Crystal	Symmetry	Functional	Result
BaMn2FeSi2O9	C2	r²SCAN+U	local magnetic moment on Fe -3.85 μB
manganese palladium sulfide Mn2PdS4	Fd-3m	r²SCAN	local magnetic moment on Mn 3.41 μB; local magnetic moment on Pd -0.45 μB; local magnetic moment on S -0.15 μB
NpHBr5	C2/c	r²SCAN+rVV10	local magnetic moment on Np 2.95 μB
K3SrAm2O6	C2/m	r²SCAN	local magnetic moment on Am 5.06 μB
Mg14MnCu intermetallic	P-6m2	r²SCAN	local magnetic moment on Mn 4.26 μB
Ni4Pd5	I4/mmm	r²SCAN	local magnetic moment on Ni 1.03 μB
francium molybdenum oxide FrMo2O6	Fd-3m	r²SCAN+U	local magnetic moment on Mo 0.33 μB
MnSn4 intermetallic	I4/mmm	r²SCAN	local magnetic moment on Mn 3.78 μB; local magnetic moment on Sn -0.04 μB